Sc3Cu2Ga3 (Cmcm, orthorhombic) by DFT (r2SCAN) → number of 3d electrons per scandium atom in filled states 1.8, occupied Sc 3d band centre relative to EF -1.70 eV, number of 3d electrons per copper atom in filled states 9.6, occupied Cu 3d band centre relative to EF -3.48 eV, number of 4s electrons per gallium atom in filled states 1.2, occupied Ga 4s band centre relative to EF -6.58 eV
Cs2MgCrS4 (Fddd, orthorhombic) by r2SCAN+rVV10 → number of 5p electrons per cesium atom in filled states 6.0, Cs 5p-band center vs. VBM (occupied states) -8.25 eV, number of 3d electrons per chromium atom in filled states 4.8, Cr 3d-band center vs. VBM (occupied states) -2.56 eV, number of 3p electrons per sulfur atom in filled states 5.0, S 3p-band center vs. VBM (occupied states) -2.28 eV